First-principles data

compound & space group & case & functional & result \\
\hline
Nb$_3$S$_4$(11$\bar{2}$0) deposited on NiGe(001) & - & - & r2SCAN+rVV10 & work per unit area to separate the interface into two free surfaces 1.39 J/m2; shortest film–substrate distance 2.18 Å; Φ(Nb$_3$S$_4$) − Φ(NiGe) 0.34 eV \\
Al$_5$PtNiLa & Imm2 & - & r2SCAN & DOS at E$_F$ 0.29 per eV per atom \\
YMgZn11 & C2/m & - & r2SCAN & elastic constant C$_{44}$ 77.7 GPa; elastic constant C$_{55}$ 65.6 GPa; elastic constant C$_{66}$ 62.4 GPa; elastic constant C$_{15}$ 0.5 GPa; elastic constant C$_{25}$ -4.1 GPa; elastic constant C$_{35}$ 0.3 GPa \\
SnSr$_2$GeSe$_5$ & Cmc2$_1$ & - & r2SCAN+rVV10 & G 20.4 GPa; Young's modulus of elasticity 52.4 GPa; Poisson's ratio (μ) 0.28; density ρ 5.15 g/cm³; B 38.5 GPa; universal anisotropy index A^U 0.80 \\
SnO$_2$(100) deposited on MgSb$_2$O$_6$(001), lattice match 3 & - & - & r2SCAN+rVV10 & work per unit area to separate the interface into two free surfaces 1.33 J/m2; shortest film–substrate distance 1.97 Å; interface dipole Δ 1.30 eV \\
Pt$_5$Pd$_5$Mn$_2$ & C2/m & - & r2SCAN & magnetic moment 0.00 μB per atom \\
Zn$_3$Fe & R$\bar{3}$m & - & r2SCAN & magnetic moment 0.12 μB per atom \\
Sn$_3$Zn$_4$GeN$_8$ & P1 & at 5 gigapascals & PBEsol & cell volume per atom 12.5 Å3/atom \\
Y2MgRu & Pnma & - & r2SCAN & Y-4d N(E$_F$) per eV per Y atom 0.58; Ru-4d N(E$_F$) per eV per Ru atom 0.40 \\
Zn$_4$Au$_2$Mg$_3$ & C2/m & - & r2SCAN & N(E$_F$) with SOC 0.32 per eV per atom \\
IrCr & Pnma & - & r2SCAN & principal EFG component V$_{zz}$ at the Cr site 1.44 ×10²¹ V/m²; chromium electric field gradient (EFG) asymmetry parameter 0.62; Cr quadrupolar coupling constant C$_Q$ (absolute value) 5.23 MHz; Cr NQR frequency ν$_{NQR}$ (highest line) 2.77 MHz \\
Zr5Rh & Cmcm & (201) surface & r2SCAN & surface energy σ 1.77 J/m2 \\